We ran HSE06 on Hf$_{2}$FeSi [I$\bar{4}$m2] and found that its calculated band gap is 0.00 eV. We ran OFR2 on LiMg [P$\bar{6}$m2] and found that its calculated band gap is 0.00 eV. We ran r²SCAN+rVV10 on C15H11IO2S [P-1] and found that its calculated band gap is 2.80 eV. We ran r²SCAN+rVV10 on Na$_{2}$PuGeTe$_{4}$ [P2/m] and found that its calculated band gap is 0.11 eV. When RbNbO$_{3}$ [P4mm] is calculated with HSE06, the calculated band gap is 3.06 eV. We ran HSEsol on NaCuSn$_{2}$Te$_{2}$Se [P6$_{3}$mc] and found that its calculated band gap is 1.39 eV. We ran HSE06 on 8-MnP$_{4}$ and found that its calculated band gap is 1.65 eV. As measured, it has a band gap of 0.28 eV (monoclinic 8-layer (8L), single crystal, thermal gap, twice the resistivity activation energy, resistivity vs temperature). We ran SCAN on C$_{4}$H$_{12}$Cl$_{2}$PtS$_{2}$ [P2$_{1}$/c] (at 0.5 GPa) and found that its calculated band gap is 2.99 eV.